First-principles data

According to DFT (PBEsol), In4GaP2As3 in Imm2 has a conventional cell volume (20 atoms) of 529.5 Å³. At the DFT (PBE) level, Ba2Hf2O5S in Pmmm shows a unit cell volume (Z = 1) of 167.1 Å³ and a volume per atom of 16.71 Å³.